Simulation summary

With r2SCAN+rVV10, we obtain for At4NaY in P2/m, monoclinic an exfoliation energy of 12.6 meV/Å², an exfoliation energy of 74 meV/atom, a layer ionisation energy of 6.08 eV and a layer electron affinity of 3.78 eV.